Ba3SrZr4O12 (Im-3m, #229) by GGA-PBE -> unit cell volume 598.4 Å³, number of formula units Z 2
Cs2LuBr5 (Pnma, #62) by HSEsol -> volume of the conventional unit cell (32 atoms) 1197 Å³
BaMg2Pd (Cmcm, #63) by r²SCAN -> volume of the conventional unit cell (16 atoms) 438.6 Å³, volume per atom 27.41 Å³
Ag3HF2 (P-3m1) by GGA-PBEsol -> unit cell volume (Z = 1) 74.31 Å³
HfWO5 (I4mm, #107) by PET-MAD-S 1.6 (machine-learned potential) -> unit cell volume (Z = 2) 267.3 Å³
MgZn4Fe2O8 (R3m, #160) by r2SCAN+U -> unit cell volume (hexagonal axes) 523.8 Å³, number of formula units Z 3
Sc4CoNi3 (Pmm2) by GGA-PBEsol -> unit cell volume 126.5 Å³, number of atoms in the cell 8, volume per atom 15.81 Å³
MgNi5 (Cmmm, #65) by rVV10 -> cell volume V (Z = 2) 142.1 Å³